Simulation summary

When cubic CoGa intermetallic (No. 198) is calculated with PET-OMat-S (machine-learned potential), the cell volume V (8 atoms) is 99.89 Å³. When monoclinic LuFCl2 (No. 15) is calculated with DFT (r2SCAN), the cell volume V (16 atoms) is 311.9 Å³. When monoclinic Pt4SiAs5Se2 (No. 4) is calculated with DFT (r2SCAN), the cell volume V is 439.7 Å³ and the number of formula units Z is 2. When hexagonal VReS2Te2 (No. 187) is calculated with DFT (LDA), the cell volume V (Z = 1) is 111.3 Å³. When orthorhombic Ag6Au2In intermetallic (No. 71) is calculated with DFT-PBEsol, the cell volume V is 309.0 Å³ and the number of formula units Z is 2. When tetragonal iridium osmium oxide IrOs2O6 (No. 136) is calculated with DFT-PBEsol, the cell volume V (18 atoms) is 189.4 Å³. We ran hybrid DFT (HSE06) on cubic Mg2Ge3O8 (No. 212) and found that its cell volume V is 560.6 Å³, its number of formula units Z is 4 and its volume per atom is 10.78 Å³. When Rb3CrBr6 (I4/mmm) is calculated with DFT-PBEsol, the cell volume V is 778.5 Å³, the number of formula units Z is 2 and the volume per atom is 38.93 Å³. When rhombohedral Cu5Sn intermetallic (No. 155) is calculated with hybrid DFT (HSE06), the cell volume V (hexagonal axes) is 245.3 Å³, the number of formula units Z is 3 and the volume per atom is 13.63 Å³. When cubic indium nitride InN (No. 216) is calculated with PET-OMat-S (machine-learned potential), the cell volume V is 128.9 Å³, the number of atoms in the cell is 8 and the volume per atom is 16.11 Å³. When tetragonal strontium lanthanum copper oxide Sr2LaCu3O6 (No. 123) is calculated with r²SCAN+U, the cell volume V (Z = 1) is 173.4 Å³. We ran DFT (r2SCAN) on hexagonal strontium manganese nitride Sr3MnN3 (No. 176) and found that its cell volume V is 266.3 Å³ and its number of formula units Z is 2. We ran rev-vdW-DF2 on tetragonal InPS4 (No. 82) and found that its cell volume V is 290.4 Å³, its number of formula units Z is 2 and its volume per atom is 24.20 Å³. We ran DFT-PBEsol on rhombohedral tantalum vanadium nitride TaV2N3 (No. 155) and found that its cell volume V (hexagonal axes, Z = 3) is 165.8 Å³ and its volume per atom is 9.210 Å³. We ran vdW-DF-cx on tetragonal ScSF (No. 129) and found that its cell volume V is 81.10 Å³ and its number of atoms in the cell is 6. We ran DFT (r2SCAN) on NiS (F-43m) and found that its cell volume V (Z = 4) is 125.2 Å³. When monoclinic GaSb3SeTe5 (No. 6) is calculated with HSE06+D3(BJ), the cell volume V is 284.2 Å³ and the number of formula units Z is 1. When cubic aluminum gallium phosphide AlGa3P4 (No. 215) is calculated with DFT-PBE, the cell volume V is 166.6 Å³ and the number of formula units Z is 1. We ran DFT (r2SCAN) on cubic Ti4B3C (No. 221) and found that its cell volume V (8 atoms) is 89.80 Å³. When tetragonal lanthanum osmium zinc carbide LaOs2Zn2C (No. 123) is calculated with mBEEF, the cell volume V (Z = 1) is 94.32 Å³. We ran N12 on LaPdSi (P63/mmc) and found that its cell volume V (6 atoms) is 128.6 Å³ and its volume per atom is 21.43 Å³. We ran hybrid DFT (HSE06) on tetragonal ordered Sc0.6Ga0.2Al0.2N (No. 107) and found that its cell volume V is 208.6 Å³, its number of atoms in the cell is 20 and its volume per atom is 10.43 Å³. When K2AgP (Cmcm) is calculated with r²SCAN+rVV10, the cell volume V (Z = 4) is 438.7 Å³ and the volume per atom is 27.42 Å³. When orthorhombic Sr2PdAuAl4 intermetallic (No. 38) is calculated with DFT (r2SCAN), the cell volume V is 365.0 Å³ and the number of atoms in the cell is 16.